First-principles data

Compound, Space group, Case, Method, Remark, Result
Te2Se, "P6_3mc, No. 186", "+3% uniaxial strain along [0001], other dimensions held", HSE06+D3, doubtful, harmonic mean of the directional hole effective masses 0.417 m_e
dilithium disulfide, "P6_3/mmc, No. 194", +3% biaxial strain in the (0001) plane, DFT-LDA, -, harmonic mean of the directional hole effective masses 0.865 m_e
BaCuTeF, P4/nmm, -, DFT (PBEsol), -, harmonic mean of the directional hole effective masses 0.472 m_e
Al7As5Sb2, "I-4m2, No. 119", -, AM05, -, harmonic mean of the directional hole effective masses 0.234 m_e
PbTl2MoWO8, "R3m, No. 160", -, BLYP, -, harmonic mean of the directional hole effective masses 1.404 m_e
rhombohedral Lu6MoO12, -, "-3% uniaxial strain along [0001], other dimensions held", r2SCAN meta-GGA, -, harmonic mean of the directional hole effective masses 2.104 m_e; strain energy 12.46 meV atom⁻¹; applied uniaxial stress (σ > 0 for tension) -9.753 GPa
ordered Mg0.2Cd0.8Te, "R3m, No. 160", -, SG4, -, harmonic mean of the directional hole effective masses 0.205 m_e
C4H3F2N, "Pbca, No. 61", at 1 GPa, r2SCAN+D3(BJ), -, harmonic mean of the directional hole effective masses 2.320 m_e